HSE06 predicts that K$_{4}$AuCuAsP (Cm, no. 8) (P = 1 GPa) has a longest K bond length in the first coordination shell of 4.080 Å and a volumetric change of -3.933 %.